Computed values

Ba6HfO8 (space group Fm-3m) by DFT (r2SCAN) → conventional cell volume 1246 Å³, number of atoms in the cell 60